I-42d CdGeAs2(101) on I-42d CdSnP2(101), fit 2 by r2SCAN+rVV10 with HSE06 band edges (remark: not checked against measurements) => valence band offset (CdGeAs2 relative to CdSnP2) 0.44 eV, conduction band offset (CdGeAs2 relative to CdSnP2) -0.31 eV